Ge1 Mg2 N4 Si1 [I-4, No. 82] / DFT-r2SCAN / total spin moment: 0.00 μB/formula unit
Li12ScF15 [C2/m] / DFT-r2SCAN / total magnetic moment per formula unit: 0.00 μB
Sr3BrClF4 [Cmmm] / DFT-PBE / magnetic moment: 0.00 μB per formula unit
Cs2 Hf6 P3 Te6 [P-31m, No. 162] / r2SCAN+rVV10 / magnetic moment: 0.00 μB per formula unit
KYCo2O5 [P4/mmm] / r2SCAN+U / total magnetic moment: 0.00 μB/formula unit
VCuSb [I4/mmm] / DFT-r2SCAN / total magnetic moment per formula unit: 0.00 μB
YMn2B2 [I4/mmm] / DFT-r2SCAN / magnetic moment: 0.00 μB/formula unit
Se1 V1 [P6_3/mmc, No. 194] / DFT-PBEsol (remark: not the ground state) / total spin moment per formula unit: 2.02 μB
Ti3Ni12Al [P4/mmm] / DFT-r2SCAN / net moment per formula unit: 0.35 μB
tetragonal TlInSe2 / r2SCAN+rVV10 / magnetic moment per formula unit: 0.00 μB
TaNiP [P-62m] / DFT-PBE / net magnetic moment: 0.00 μB/formula unit
Cl2 In1 Li3 Se2 [P-4m2, No. 115] / r2SCAN+rVV10 / magnetic moment: 0.00 μB/formula unit
O2 S1 Y2 [P6_3/mmc, No. 194] / DFT-r2SCAN / magnetic moment: 0.00 μB per formula unit
Li1 O7 P2 Sc1 [P2_1, No. 4] / DFT-r2SCAN / total magnetic moment: 0.00 μB per formula unit
Al1 Dy2 Ga2 [Immm, No. 71] / DFT-r2SCAN (remark: 4f moments left out; the magnetic order is undecided) / magnetic moment: 0.53 μB/formula unit
F6 K3 Mo1 [Fm-3m, No. 225] / r2SCAN+U (remark: the magnetic order is undecided) / total spin moment: 3.0 μB/formula unit
Cl1 Cu6 Gd1 O8 [Fm-3m, No. 225] / DFT-r2SCAN (remark: the magnetic order is undecided) / magnetic moment: 5.00 μB per formula unit
O5 Si1 Sr1 V1 [C2/c, No. 15] / r2SCAN+U / magnetic moment: 0.00 μB/formula unit
BiCuTeBr2 [P-3m1] / HSEsol / magnetic moment: 0.00 μB per formula unit
Co2Ag [P-3m1] / DFT-r2SCAN (remark: another spin order may be lower) / total magnetic moment: 3.69 μB per formula unit
Fe3 Ru1 Zn12 [Amm2, No. 38] / HSE12s (remark: not the ground state) / net moment per formula unit: 8.37 μB
P4 Pt3 [Pca2_1, No. 29] / r2SCAN+rVV10 / net moment: 0.00 μB/formula unit
H2 I2 Lu2 Se1 [Imm2, No. 44] / r2SCAN+D3 / magnetic moment: 0.00 μB per formula unit
Br3 Ga1 Li1 [P2_1/m, No. 11] / r2SCAN+rVV10 / magnetic moment per formula unit: 0.00 μB
S5 Se1 Sn2 V1 [P3m1, No. 156] / DFT (LDA) (remark: another spin order may be lower) / total spin moment: 1.03 μB per formula unit
RuPtAl2 [P4/mmm] / DFT-r2SCAN / total magnetic moment per formula unit: 0.00 μB
Pt1 Rh1 Ti2 [C2/m, No. 12] / DFT-r2SCAN / magnetic moment per formula unit: 0.00 μB
Ti2AlSi [I4/mmm] / DFT-PBE / total spin moment per formula unit: 0.00 μB
YHf2Re6 [P63/mmc] / DFT-r2SCAN / magnetic moment: 0.00 μB/formula unit
Al1 Fe1 O2 Sc6 [Fm-3m, No. 225] / DFT-PBEsol (remark: another spin order may be lower) / total spin moment per formula unit: 2.18 μB
Co1 Cu1 Pt2 [C2/m, No. 12] / DFT-HSE06 (remark: another spin order may be lower) / total magnetic moment: 2.56 μB/formula unit
Al1 Fe3 Sc2 [R-3m, No. 166] / DFT-r2SCAN / net magnetic moment: 0.00 μB/formula unit